| formula | space group | method | remark | result |
|---|---|---|---|---|
| hexagonal Cl3In2Mn2N3 | P-6m2, #187 | DFT (PBE) | - | conventional cell volume 170.6 Å³; number of formula units Z 1; volume per atom 17.06 Å³ |
| Ba2MnAs2 | Ibam | r2SCAN meta-GGA | - | unit-cell volume (20 atoms) 620.2 Å³ |
| hexagonal AgBi2 | P6/mmm, #191 | DFT (PBE) | - | unit cell volume (Z = 1) 86.40 Å³ |
| cubic PtTi3 | Pm-3m, #221 | SevenNet-l3i5 (machine-learned potential) | - | conventional cell volume (4 atoms) 65.80 Å³ |
| monoclinic RhRu2 | Cm, #8 | r2SCAN meta-GGA | - | unit cell volume 162.6 Å³; number of atoms in the cell 12 |
| tetragonal CdIn2MgPt2 | P-4m2, #115 | HISS | - | volume of the unit cell (6 atoms) 128.2 Å³ |
| hexagonal Mn3Nb2Si | P63/mmc, #194 | r2SCAN meta-GGA | - | unit-cell volume 164.3 Å³; number of atoms in the cell 12; volume per atom 13.69 Å³ |
| tetragonal Co4Cr | I4/m, #87 | DFT (PBEsol) | doubtful | conventional cell volume (10 atoms) 102.6 Å³ |